Calculated properties

PET-OMAD-S (machine-learned potential) gives rock-salt RbBr a unit cell volume of 320.7 Å³ and a number of formula units Z of 4.
PET-OMAD-S (machine-learned potential) gives SrCaPd2In4Si2 in C2 a unit cell volume (20 atoms) of 433.6 Å³.
HSE06 predicts that CdTe in P42/mnm has a unit cell volume (8 atoms) of 297.9 Å³.
PBEsol predicts that MgCd5S6 in P3m1 has a unit cell volume (Z = 1) of 292.2 Å³ and a volume per atom of 24.35 Å³.
rVV10 gives V2SSeTe2 in Cm a unit cell volume of 548.0 Å³ and a number of formula units Z of 4.
AM05 predicts that GaAlO3 in Pm-3m has a unit cell volume of 48.07 Å³ and a number of atoms in the cell of 5.
MACE-MPA-0+D3(BJ) (machine-learned potential) predicts that paraelectric LiNbO3 in R-3c has a unit cell volume (hexagonal axes, 30 atoms) of 327.3 Å³ and a volume per atom of 10.91 Å³.
PET-OMat-S (machine-learned potential) gives HfZrNb2N4 in Pmm2 a unit cell volume of 91.23 Å³ and a number of atoms in the cell of 8.
PBEsol predicts that In2SbAs in P3m1 has a unit cell volume (8 atoms) of 248.8 Å³ and a volume per atom of 31.10 Å³.
r²SCAN predicts that Pt5Si3 in Pbam has a unit cell volume (Z = 2) of 241.9 Å³.
r²SCAN predicts that CdGa4ON4 in R3m has a unit cell volume (hexagonal axes) of 716.4 Å³ and a number of atoms in the cell of 60.
LDA predicts that Sr2Ca2MgCdAs2Sb2 in Cm has a unit cell volume (20 atoms) of 549.9 Å³ and a volume per atom of 27.49 Å³.
PBEsol predicts that Cs2MgCl4 in I4/mmm has a unit cell volume of 425.7 Å³, a number of formula units Z of 2 and a volume per atom of 30.41 Å³.
r²SCAN predicts that Bi5Al2O12 in C2/m has a unit cell volume of 500.5 Å³ and a number of formula units Z of 2.
r2SCAN+rVV10 gives Na4Sr3As4 in Immm a unit cell volume (Z = 2) of 560.6 Å³.
LDA predicts that TlAsS2 in R3m has a unit cell volume (hexagonal axes, 12 atoms) of 259.3 Å³.
PBE predicts that LaCo2Al3 in Cmcm has a unit cell volume (Z = 4) of 407.5 Å³ and a volume per atom of 16.98 Å³.
r2SCAN+rVV10 predicts that rhombohedral ZnIn2S4 in R3m has a unit cell volume (hexagonal axes) of 476.9 Å³, a number of formula units Z of 3 and a volume per atom of 22.71 Å³.
r²SCAN gives ZrRu3B in Pm-3m a unit cell volume of 69.10 Å³ and a number of atoms in the cell of 5.
r²SCAN gives SiO2 in P6_322 a unit cell volume of 188.1 Å³, a number of atoms in the cell of 12 and a volume per atom of 15.68 Å³.
r2SCANh predicts that chalcopyrite BeSnAs2 in I-42d has a unit cell volume (Z = 4) of 353.6 Å³.
PET-OMat-S+D3(BJ) (machine-learned potential) predicts that GaAlN2 in C2/m has a unit cell volume of 167.5 Å³ and a number of atoms in the cell of 16.
MACE-MPA-0 (machine-learned potential) gives LaY3Ag4O4 in I4mm a unit cell volume of 466.1 Å³, a number of formula units Z of 2 and a volume per atom of 19.42 Å³.
PBEsol gives ZrPd in Cmcm a unit cell volume (Z = 4) of 148.2 Å³ and a volume per atom of 18.52 Å³.